{"compound": "VNa2KO4", "space_group": "I-42m, tetragonal", "method": "DFT (r2SCAN)", "unit cell volume (Z = 2) [Å³]": 238.7, "volume per atom [Å³]": 14.92}
{"compound": "Hg4S2SeTe", "space_group": "Pmmm, orthorhombic", "method": "DFT (PBE)", "unit cell volume [Å³]": 194.9, "number of formula units Z": 1}
{"compound": "AlFe", "space_group": "Pm-3m, cubic", "method": "revPBE", "unit cell volume (Z = 1) [Å³]": 24.35}
{"compound": "Ga3CdBa", "space_group": "I-4m2, tetragonal", "method": "AM05", "unit cell volume (10 atoms) [Å³]": 230.5}